## 6H-SiC (space group P6₃mc, hexagonal)
MEAM (force field) results
unit cell volume (Z = 6): 124.2 Å³

## zirconium platinum oxide (ZrPtO₄) (space group I4₁md, tetragonal)
PBEsol results
unit cell volume: 283.6 Å³
number of atoms in the cell: 24
volume per atom: 11.82 Å³